Computed values

Calculations on Ba<sub>6</sub>Ag<sub>5</sub>Ga intermetallic (Immm) with r²SCAN yield a nearest neighbours (Ba–Ga) of 3.49 Å and a nearest neighbours (Ba–Ag) of 3.51 Å.

With SevenNet-0 (machine-learned potential), we obtain for CrGaNbVO8 (Cm) a volume of 12.8 Å³ per atom.

With r2SCAN+D3(BJ), we obtain for Zr<sub>2</sub>TaIr intermetallic (Cmmm) a density of states within about 0.4 eV of the Fermi level of 0.838 states/eV per atom.

Calculations on the (001) face of MgCdTe<sub>2</sub> (magnesium cadmium telluride) (Amm2) (a half layer of Mg termination above Te, from the bulk band edges) with HSE06 yield a surface ionization energy of 6.40 eV.